Within HSE12s, tetragonal intermetallic Zr₄AgGa (I422, tetragonal) is found to have a computed band gap of 0.0 eV.
rhombohedral Er₇IrI₁₂ (erbium iridium iodide) (R3̄, rhombohedral) was studied in DFT-HSE06 (remark: 4f levels left out), where its computed band gap equals 0.9 eV.